First-principles data

r2SCAN gives FeNi14Ge (space group Amm2) a ΔE_f of -0.03 eV/atom. r2SCAN predicts that Cr₂CoIr₅ (space group Amm2, #38) has a d ln M/d ln V of 3.25 and a bulk modulus (K) of 246 GPa. When CoNi3 (Fm-3m) is measured, the saturation moment per atom is 0.9 μB (extrapolated to 0 K and infinite field, magnetic induction). r2SCAN gives CoNi3 (space group P-3m1) a magnetic moment of 1.01 Bohr magnetons per atom. r2SCAN predicts that U₆Co₁₂Ge₄C (space group Im-3m, #229) has a mean Bader charge on uranium atoms of 1.29 e, a mean Bader charge on cobalt atoms of -0.28 e, a mean Bader charge on germanium atoms of -0.66 e and a mean Bader charge on carbon atoms of -1.71 e. r2SCAN gives CaAu (space group Cmcm) an energy of the highest-frequency phonon mode of 24 meV. PBEsol gives Ta₇Pd (space group Pm-3, #200) a lowest zone-centre optic mode frequency (negative when imaginary) of 92.68 cm-1. r2SCAN+rVV10 gives Nb₆FeAl (space group Pm-3, #200) a magnetic moment of 0.00 Bohr magnetons per atom. HSE06+SOC predicts that electrons in Ag3CuS2 (space group I41/a) has a Seebeck coefficient at 900 K and a carrier concentration of 1e+18 cm⁻³ of -626 μV K⁻¹, a Seebeck coefficient at 900 K and a carrier concentration of 1e+19 cm⁻³ of -430 μV K⁻¹, a Seebeck coefficient at 900 K and a carrier concentration of 1e+20 cm⁻³ of -243 μV K⁻¹ and a Seebeck coefficient at 900 K and a carrier concentration of 1e+21 cm⁻³ of -86 μV K⁻¹. r2SCAN+DMFT at 600 K with a fixed double counting predicts that CaFe₅As₃ (space group P2₁/m, #11) has a magnetic-ion contribution to the states at the poorer edge of the DMFT gap (0 if there is no gap or a wide band sets it) of 0.00 % and a mean long-time local moment on iron in dynamical mean-field theory of 1.72 Bohr magnetons. r2SCAN predicts that Mg₂MnNbN₄ (space group P2/m, #10) has a partial DOS of Mn 3d states at E_F per eV and Mn atom of 0.47, a partial DOS of Nb 4d states at E_F per eV and Nb atom of 0.43 and a partial DOS of N 2p states at E_F per eV and N atom of 0.12. r2SCAN+rVV10 with HSE06 band edges predicts that N on As's site in Ba2GeAs2 (space group P21/c) (site 4e at 0.24 0.6 0.66, in the growth that favours it most) has a formation energy (E_F = E_g/2) of 1.52 eV. r2SCAN with HSE06 band edges gives C on O's site in Dy2O3 (space group P-3m1) (site 1a at 0 0 0, in the growth that favours it most) (remark: further charges may be stable) a defect formation energy at the valence band maximum (q = +4) of -6.84 eV, a defect formation energy at the valence band maximum (q = +3) of -4.56 eV, a defect formation energy at the valence band maximum (q = +2) of -2.04 eV, a defect formation energy at the valence band maximum (q = +1) of 0.52 eV, a defect formation energy at the valence band maximum (q = 0) of 2.96 eV and a defect formation energy at the valence band maximum (q = -1) of 5.72 eV. r2SCAN predicts that Sn-119 Mossbauer data on Mg₅In₈Sn (space group I-4, #82) has a δ(Sn) relative to CaSnO₃ or SnO₂ of 2.91 mm/s, a QS(Sn) of 0.10 mm/s, a zz component of the Sn electric-field-gradient tensor in its principal axis system of -1.26 ×10²¹ V/m² and a η of the EFG at Sn of 0.00. PBEsol+DMFT predicts that Au₃VSSe₃ (space group R3m, #160) has a maximum dynamically screened moment of a d shell in the paramagnetic state of 0.130 Bohr magnetons and a maximum instantaneous local moment of a d shell of 1.781 Bohr magnetons. r2SCAN+U gives Ba₃Hf₂VO₉ (space group C2/m, #12) a stiffness coefficient c11 of 319 GPa, a stiffness coefficient c12 of 94.3 GPa, a stiffness coefficient c13 of 105 GPa, a stiffness coefficient c22 of 302 GPa, a stiffness coefficient c23 of 90.5 GPa and a stiffness coefficient c33 of 305 GPa. r2SCAN predicts that Ti₂CuAl₃ (space group R-3m, #166) has a number of electrons in occupied 3d states per Ti atom of 2.9, a centre of gravity of the occupied Ti 3d states with respect to the Fermi energy of -1.38 eV, a number of electrons in occupied 3d states per Cu atom of 9.7, a centre of gravity of the occupied Cu 3d states with respect to the Fermi energy of -3.91 eV, a number of electrons in occupied 3p states per Al atom of 2.6 and a centre of gravity of the occupied Al 3p states with respect to the Fermi energy of -3.54 eV.